First-principles data

compound	space group	method	electron-phonon coupling λ in r2SCAN
Sc3Si5	P-62m	linear response in r²SCAN	0.51
Ac2PbSe	P4/mmm	linear response in r²SCAN	0.11